Within r²SCAN, Ni2Au2Zn3 in C2/m (remark: metallic, and in good metals electrons carry most of the heat) is found to have a bulk-to-shear modulus ratio of 3.76, a longitudinal speed of sound of 4.06 km/s, a transverse speed of sound of 1.80 km/s, a v_m of 2.03 km/s, a Debye characteristic temperature of 252 K and an amorphous limit of the lattice thermal conductivity of 0.74 W/(m K). Cu3VTe3S in R3m was studied in r²SCAN, where its static relative permittivity equals 10.1. Within r²SCAN+rVV10 with HSE06 band edges, Zn vacancy in MgZnSe2 in Pmn21 (in the growth that favours it most) is found to have a ΔH_f (E_F = E_VBM + E_g/2) of 1.49 eV. Zr2AuAl3 in R-3m was studied in r²SCAN, where its B_0 equals 134 GPa. HfZnGa6 in P4/mmm was studied in r²SCAN, where its volume equals 16.7 A^3/atom. Within r²SCAN, Ni3Al5 in C2/c is found to have an interband ε_2 at 3 eV of 15 and an interband ε_2 at 5 eV of 12. Within r²SCAN+rVV10, Ga2CrS4 in P-1 (at 600 K) is found to have a median mean free path Λ of thermal energy carriers of 17 nm, a median heat-carrier speed of 2.5 km/s and a τ_median of heat-conducting phonons of 6.0 ps. HfZr3W2Re6 in Cm was studied in r²SCAN, where its E_form equals -0.36 eV atom⁻¹. NbVSi4 in P2 was studied in r²SCAN, where its average QTAIM charge of Nb equals 0.86 e, its average QTAIM charge of V equals 0.92 e and its average QTAIM charge of Si equals -0.45 e. Within AM05, CaLa2Te3 in P-3m1 is found to have a C33 of 68.56 GPa, a C44 of 43.26 GPa, a Poisson's ratio from the Hill-averaged bulk and shear moduli of 0.297, a polycrystalline P-wave velocity of 3.756 km/s, an isotropic aggregate V_S of 2.017 km/s and a Debye temperature (elastic) of 209.9 K. MgIn2Se4 (magnesium indium selenide) in P-42m was studied in r²SCAN, where its B_0 equals 35 GPa. Al3PAs2 in I-4m2 (+2% (001) biaxial strain) was studied in M05-2X, where its theoretical energy gap equals 3.88 eV. Within r²SCAN, Ti6O in P-31c is found to have a temperature coefficient of resistance (TCR) at 300 K of 0.37 % per K, a volume resistivity at 77 K of 13 micro-ohm cm, a resistivity of a 8 nm nanowire along the most favorable of the three axes at 300 K of 120 micro-ohm cm, a current-weighted electron mean free path at 300 K of 3.0 nm, a Drude scattering time τ at 300 K of 11 fs and an electronic part of the thermal conductivity at 300 K derived from the electrical resistivity via the W–F law of 7.7 W/(m K). Within r²SCAN, MgSnP2O7 in P2_1/c is found to have a band gap pressure coefficient of 30.0 meV/GPa, a theoretical bandgap volume deformation potential α_V of -1.48 eV and an incompressibility K of 49.3 GPa. Within r²SCAN+rVV10, Zr-Lu-O-N glass (cation ratio Zr:Lu = 67:33, N/(N+O) = 0.5) (remark: a learned potential made the glass; this method failed its lab check; its conductivities tend to be low) is found to have an Allen-Feldman thermal conductivity at 100 K of 0.404 W/(m K), an Allen-Feldman thermal conductivity at 150 K of 0.552 W/(m K), an Allen-Feldman thermal conductivity at 200 K of 0.660 W/(m K), an Allen-Feldman thermal conductivity at 250 K of 0.736 W/(m K), an Allen-Feldman thermal conductivity at 400 K of 0.855 W/(m K) and an Allen-Feldman thermal conductivity at 500 K of 0.891 W/(m K). Si0.5K0.29Na0.21Ox glass was studied in r²SCAN+rVV10 (remark: a learned potential made the glass), where its mass density equals 2.37 g/cm3. Within r²SCAN with HSE06 band edges, a titanium-on-gallium antisite defect (Ti_Ga) in Ga4TiO8 in C2/m (Wyckoff position 4i (0.24, 0, 0.64)) (remark: further charges may be stable) is found to have a luminescence band width at 300 K for capture of a hole by the defect with charge 0 of 0.64 eV. Within r²SCAN, YPt2Cu3 in Imm2 is found to have an average QTAIM charge of Y of 1.81 e, an average QTAIM charge of Pt of -0.98 e and an average QTAIM charge of Cu of 0.05 e. CaY3In4 (0001) in R-3m was studied in r²SCAN+rVV10, where its electron work function equals 2.87 eV. Within r²SCAN + spin-orbit coupling, ZrCuSiAs in P4/nmm (remark: The undoped crystal's own electrons and holes change the coefficient by 10 μV/K or more up to 10²¹ per cm³ at 300 K, up to 10²¹ at 600 K and up to 10²¹ at 900 K, and the second set's often at heavier doping and lower temperature too. Those values, of which some even have their sign reversed, hang on the overlap, and on giving electrons and holes the same relaxation time. r2SCAN can close a real gap. HSE06 gives these bands no gap) is found to have an intrinsic a-axis thermopower at 600 K of -16 μV/K, an intrinsic a-axis thermopower at 900 K of -20 μV/K and an intrinsic c-axis thermopower at 300 K of -1 μV/K. SrSbF7 in P-1 was studied in r²SCAN, where its F a-axis RMS displacement at 298 K equals 0.147 angstrom, its rms displacement u_rms of F along [010] at T = 298 K equals 0.150 angstrom and its √⟨u_c²⟩ of F at 298 K equals 0.161 angstrom. Fe3Co3Ni (11-20) in R3m (6.2 Å thick film) was studied in r²SCAN, where its total magnetic moment per atom equals 2.16 Bohr magnetons per atom. Within LDA, YNiAl3 in Pnma is found to have an electronic density of states near the Fermi level (within about 0.4 eV) of 0.453 states/eV per atom. tetragonal silver gallium disulfide was studied in r²SCAN, where its α_V/3 at 300 K equals 7.2 ×10⁻⁶ K⁻¹, its mean coefficient of linear thermal expansion from 300 to 1000 K equals 8.0 ×10⁻⁶ K⁻¹, its fully quasi-harmonic thermal expansion coefficient at 300 K equals 7.5 ×10⁻⁶ K⁻¹, its thermodynamic Gruneisen parameter (300 K) equals 0.83, its (∂P/∂T)_V at 300 K equals 1.5 MPa/K and its zero-point volume expansion equals 0.49 % of volume. As measured, it has a linear thermal expansion coefficient of 3.33 10⁻⁶/K (chalcopyrite, 301 K, average over axes, X-ray powder diffraction).